Computed values

Cl3I6Rb3Sb2 in P-3m1, trigonal by r²SCAN+rVV10 → energy above the convex hull 36 meV atom⁻¹, cohesive energy Ec 2.65 eV/atom, mass per unit volume 4.07 g/cm3, ΔHf (incl. SOC) -1.160 eV/atom
C8H17N5O5Zn in C2, monoclinic by r²SCAN+rVV10 → energy above the convex hull 160 meV atom⁻¹, cohesive energy Ec 4.36 eV/atom, mass per unit volume 1.81 g/cm3
Tl2HoErSe4 in P2/m by r²SCAN+rVV10 (remark: 4f levels left out) → energy above the convex hull 0.0 meV atom⁻¹, mass per unit volume 7.83 g/cm3, ΔHf (incl. SOC) -1.569 eV/atom
KBaScF6 in P-31c by r2SCAN → energy above the convex hull 69 meV atom⁻¹, cohesive energy Ec 5.30 eV/atom, mass per unit volume 3.31 g/cm3
Ba4SeTe3 in Pmmm, orthorhombic by r²SCAN+rVV10 → energy above the convex hull 17 meV atom⁻¹, cohesive energy Ec 4.56 eV/atom, mass per unit volume 5.07 g/cm3, ΔHf (incl. SOC) -2.162 eV/atom
As2Ge2Se5 in P-3m1, trigonal by r²SCAN+rVV10 → energy above the convex hull 98 meV atom⁻¹, cohesive energy Ec 3.21 eV/atom, mass per unit volume 5.65 g/cm3
Mg3O4V in Cmmm, orthorhombic by r²SCAN+U → energy above the convex hull 6 meV atom⁻¹, mass per unit volume 4.10 g/cm3
PbCd2ZnF8 in P2/m by r2SCAN → energy above the convex hull 64 meV atom⁻¹, cohesive energy Ec 3.60 eV/atom, mass per unit volume 5.95 g/cm3, ΔHf (incl. SOC) -2.441 eV/atom
Fr3MnO4 in Imm2 by r²SCAN+U+rVV10 → energy above the convex hull 0.0 meV atom⁻¹, mass per unit volume 6.79 g/cm3, ΔHf (incl. SOC) -1.723 eV/atom
KCuCdF6 in Imma by r2SCAN → energy above the convex hull 14 meV atom⁻¹, cohesive energy Ec 3.52 eV/atom, mass per unit volume 4.23 g/cm3
Dy2K2PaS6 in C2/m, monoclinic by r²SCAN+rVV10 (remark: 4f levels left out) → energy above the convex hull 26 meV atom⁻¹, mass per unit volume 4.45 g/cm3, net magnetisation without the 4f contribution 1 μB per formula unit, ΔHf (incl. SOC) -2.092 eV/atom
Cs3F9Rh2 in P63/mmc, hexagonal by r2SCAN → energy above the convex hull 12 meV atom⁻¹, cohesive energy Ec 3.88 eV/atom, mass per unit volume 4.65 g/cm3